First-principles data

At the r2SCAN level, Na2ZrSe3 (space group C2/m) shows a V_zz(Zr) of -0.89 ×10²¹ V/m², a Zr quadrupolar asymmetry parameter η_Q of 0.22, an absolute value of the nuclear quadrupole coupling constant of zirconium of 3.77 MHz and a highest pure quadrupole resonance frequency of zirconium of 1.12 MHz.
At the r2SCAN level, NaGdSiS4 (space group P21, no. 4) shows a V_zz(Na) of 0.26 ×10²¹ V/m², a Na quadrupolar asymmetry parameter η_Q of 0.18, an absolute value of the nuclear quadrupole coupling constant of sodium of 0.666 MHz, a highest pure quadrupole resonance frequency of sodium of 0.335 MHz, a V_zz(Gd) of -7.84 ×10²¹ V/m² and a Gd quadrupolar asymmetry parameter η_Q of 0.71.
At the r2SCAN level, Sr3Ga2Si2 (space group Immm, no. 71) shows a V_zz(Ga) of 2.73 ×10²¹ V/m², a Ga quadrupolar asymmetry parameter η_Q of 0.89, an absolute value of the nuclear quadrupole coupling constant of gallium of 11.3 MHz, a highest pure quadrupole resonance frequency of gallium of 6.35 MHz, a V_zz(Si) of -1.60 ×10²¹ V/m² and a Si quadrupolar asymmetry parameter η_Q of 0.91.
According to r2SCAN, cubic Ba2BiSbO6 has a V_zz(Ba) of 0.00 ×10²¹ V/m², a V_zz(Bi) of 0.00 ×10²¹ V/m², a V_zz(Sb) of 0.00 ×10²¹ V/m², a V_zz(O) of 8.85 ×10²¹ V/m², an O quadrupolar asymmetry parameter η_Q of 0.00 and an absolute value of the nuclear quadrupole coupling constant of oxygen of 5.48 MHz.
According to r2SCAN+rVV10, BiSeCl (space group Pnma) has a V_zz(Bi) of -36.8 ×10²¹ V/m², a Bi quadrupolar asymmetry parameter η_Q of 0.35, an absolute value of the nuclear quadrupole coupling constant of bismuth of 375 MHz, a highest pure quadrupole resonance frequency of bismuth of 61.9 MHz, a V_zz(Se) of -7.25 ×10²¹ V/m² and a Se quadrupolar asymmetry parameter η_Q of 0.83.
At the r2SCAN level, HfZrNi (space group Fddd, no. 70) shows a V_zz(Hf) of -13.8 ×10²¹ V/m², a Hf quadrupolar asymmetry parameter η_Q of 0.15, an absolute value of the nuclear quadrupole coupling constant of hafnium of 1127 MHz, a highest pure quadrupole resonance frequency of hafnium of 241 MHz, a V_zz(Zr) of -12.1 ×10²¹ V/m² and a Zr quadrupolar asymmetry parameter η_Q of 0.48.
At the r2SCAN level, Zr2Mn (space group P-3m1, no. 164) shows a V_zz(Zr) of 0.42 ×10²¹ V/m², a Zr quadrupolar asymmetry parameter η_Q of 0.00, an absolute value of the nuclear quadrupole coupling constant of zirconium of 1.80 MHz, a highest pure quadrupole resonance frequency of zirconium of 0.539 MHz, a V_zz(Mn) of 3.18 ×10²¹ V/m² and a Mn quadrupolar asymmetry parameter η_Q of 0.00.
At the r2SCAN level, LaRh2GaSb (space group P4/nmm, no. 129) shows a V_zz(La) of 0.18 ×10²¹ V/m², a La quadrupolar asymmetry parameter η_Q of 0.00, an absolute value of the nuclear quadrupole coupling constant of lanthanum of 0.882 MHz, a highest pure quadrupole resonance frequency of lanthanum of 0.189 MHz, a V_zz(Ga) of 0.61 ×10²¹ V/m² and a Ga quadrupolar asymmetry parameter η_Q of 0.00.
At the r2SCAN level, La2NiAuC (space group P4/mmm) shows a V_zz(La) of -27.5 ×10²¹ V/m², a La quadrupolar asymmetry parameter η_Q of 0.22, an absolute value of the nuclear quadrupole coupling constant of lanthanum of 137 MHz, a highest pure quadrupole resonance frequency of lanthanum of 29.2 MHz, a V_zz(Ni) of -5.48 ×10²¹ V/m² and a Ni quadrupolar asymmetry parameter η_Q of 0.00.
According to r2SCAN, Ca3YZr2N6 (space group C2/m, no. 12) has a V_zz(Y) of 5.25 ×10²¹ V/m², an Y quadrupolar asymmetry parameter η_Q of 0.09, a V_zz(Zr) of 1.91 ×10²¹ V/m², a Zr quadrupolar asymmetry parameter η_Q of 0.12, an absolute value of the nuclear quadrupole coupling constant of zirconium of 8.11 MHz and a highest pure quadrupole resonance frequency of zirconium of 2.42 MHz.
At the r2SCAN level, Tb4Ir7Ge6 (space group Im-3m, no. 229) shows a V_zz(Ge) of 1.51 ×10²¹ V/m², a Ge quadrupolar asymmetry parameter η_Q of 0.00, an absolute value of the nuclear quadrupole coupling constant of germanium of 7.16 MHz and a highest pure quadrupole resonance frequency of germanium of 1.19 MHz.
According to r2SCAN+rVV10, Y4AlSe3 (space group Cmmm, no. 65) has a V_zz(Al) of 2.63 ×10²¹ V/m², an Al quadrupolar asymmetry parameter η_Q of 0.04, an absolute value of the nuclear quadrupole coupling constant of aluminum of 9.31 MHz and a highest pure quadrupole resonance frequency of aluminum of 2.79 MHz.
According to r2SCAN, Cr2RuC (space group R3m, no. 160) has a V_zz(Ru) of -3.36 ×10²¹ V/m², a Ru quadrupolar asymmetry parameter η_Q of 0.08, an absolute value of the nuclear quadrupole coupling constant of ruthenium of 37.4 MHz, a highest pure quadrupole resonance frequency of ruthenium of 11.2 MHz, a V_zz(C) of 0.44 ×10²¹ V/m² and a C quadrupolar asymmetry parameter η_Q of 0.23.
At the r2SCAN level, RhPt6Cu5 (space group Immm, no. 71) shows a V_zz(Rh) of 1.69 ×10²¹ V/m² and a Rh quadrupolar asymmetry parameter η_Q of 0.90.
According to r2SCAN, ScAu (space group Cmcm, no. 63) has a V_zz(Sc) of 0.73 ×10²¹ V/m², a Sc quadrupolar asymmetry parameter η_Q of 0.14, an absolute value of the nuclear quadrupole coupling constant of scandium of 3.86 MHz and a highest pure quadrupole resonance frequency of scandium of 0.825 MHz.
At the r2SCAN level, NbAu (space group Cmme, no. 67) shows a V_zz(Nb) of 2.96 ×10²¹ V/m², an absolute value of the nuclear quadrupole coupling constant of niobium of 22.9 MHz and a highest pure quadrupole resonance frequency of niobium of 3.82 MHz.